Crystal  Space group  Theory  Result
TaNbN2  P3m1  DFT-PBEsol  volume of the unit cell 51.33 Å³; number of formula units Z 1
TiSi3C4  P3m1  GFN1-xTB (tight binding)  cell volume (8 atoms) 90.45 Å³
GaScO3  Cm  DFT (LDA)  unit cell volume 217.3 Å³; number of formula units Z 4
RbAlO2  Fd-3m  RPBE  unit cell volume (32 atoms) 551.7 Å³; volume per atom 17.24 Å³
Y2CuAl3  Cm  HSE12s  cell volume V 246.6 Å³; number of atoms in the cell 12
KFe2BiAs  I4mm  MACE-MPA-0 (machine-learned potential)  unit-cell volume 225.9 Å³; number of formula units Z 2
Pb2AlSbO6  R3m  DFT-HSE06  cell volume V (hexagonal axes, 30 atoms) 359.4 Å³
MgFe4B4  P42/n  DFT-r2SCAN  unit cell volume 180.2 Å³; number of atoms in the cell 18
ZrZn2Sb  I-4m2  MACE-MPA-0 (machine-learned potential)  unit cell volume 148.0 Å³; number of atoms in the cell 8
Hf2Ir2Co2InSn  P-4m2  DFT-PBEsol  conventional cell volume (8 atoms) 129.3 Å³; volume per atom 16.16 Å³
Sc6AlSnC2  Fm-3m  TM  unit cell volume 727.5 Å³; number of formula units Z 4; volume per atom 18.19 Å³
HfGeH  C2/m  DFT-r2SCAN  unit cell volume (Z = 4) 164.8 Å³
WTe3O12  P-1  DFT-HSE06  volume of the unit cell (16 atoms) 189.9 Å³
MgPb5  P4/mcc  DFT-r2SCAN  unit cell volume 361.8 Å³; number of formula units Z 2; volume per atom 30.15 Å³
Cu2WSe4  P-42m  r2SCAN+rVV10  cell volume V 167.4 Å³; number of atoms in the cell 7; volume per atom 23.92 Å³
CaIrGeSi2  I4mm  DFT-r2SCAN  unit-cell volume 179.6 Å³; number of atoms in the cell 10